{"compound": "LuLaO3", "space_group": "P3m1", "method": "DFT-PBE", "volume of the unit cell [Å³]": 73.20, "number of formula units Z": 1, "volume per atom [Å³]": 14.64}
{"compound": "AuCdS2", "space_group": "Cmmm", "method": "DFT (r2SCAN)", "volume of the unit cell (Z = 4) [Å³]": 322.9}
{"compound": "C14 Fe2Ti", "method": "EAM (force field)", "volume of the unit cell [Å³]": 159.2, "number of atoms in the cell": 12}
{"compound": "YbP5O14", "space_group": "C2/c", "method": "DFT (r2SCAN)", "volume of the unit cell [Å³]": 2029, "number of formula units Z": 8}
{"compound": "Sn2Au7Rb4", "space_group": "R-3m", "method": "DFT-PBEsol", "volume of the unit cell (hexagonal axes) [Å³]": 1161, "number of atoms in the cell": 39}
{"compound": "CaCu", "space_group": "Pm-3m", "method": "hybrid DFT (HSE06)", "volume of the unit cell (Z = 1) [Å³]": 47.10, "volume per atom [Å³]": 23.55}
{"compound": "LiF2H", "space_group": "R-3m", "method": "revPBE+D3(BJ)", "volume of the unit cell (hexagonal axes) [Å³]": 103.9, "number of atoms in the cell": 12}
{"compound": "W4V4Ti3ScB8C4", "space_group": "Pmm2", "method": "DFT (r2SCAN)", "volume of the unit cell (Z = 1) [Å³]": 241.9}
{"compound": "Rh4Ga2Al3", "space_group": "I4/mmm", "method": "DFT (r2SCAN)", "volume of the unit cell [Å³]": 244.8, "number of atoms in the cell": 18}
{"compound": "CdPb4Te5", "space_group": "I4/mmm", "method": "PET-OMAD-S (machine-learned potential)", "volume of the unit cell [Å³]": 644.1, "number of atoms in the cell": 20}
{"compound": "Cd5SeTe4", "space_group": "R3m", "method": "PET-OMat-S (machine-learned potential)", "volume of the unit cell (hexagonal axes) [Å³]": 1051, "number of atoms in the cell": 30}
{"compound": "NiW3B3", "space_group": "Cmcm", "method": "DFT-PBE", "volume of the unit cell [Å³]": 292.3, "number of formula units Z": 4}
{"compound": "AlLiNa2F6", "space_group": "R3", "method": "r²SCAN+rVV10", "volume of the unit cell (hexagonal axes, 30 atoms) [Å³]": 330.0, "volume per atom [Å³]": 11.00}
{"compound": "Pb4Te3S", "space_group": "Pm-3m", "method": "PET-OMAD-S (machine-learned potential)", "volume of the unit cell [Å³]": 254.1, "number of formula units Z": 1, "volume per atom [Å³]": 31.76}
{"compound": "Ag3Co3Sb2", "space_group": "P4mm", "method": "MACE-MPA-0 (machine-learned potential)", "volume of the unit cell (Z = 1) [Å³]": 132.2}
{"compound": "gamma′-PdFe3N", "method": "DFT-PBEsol", "volume of the unit cell [Å³]": 54.62, "number of formula units Z": 1, "volume per atom [Å³]": 10.92}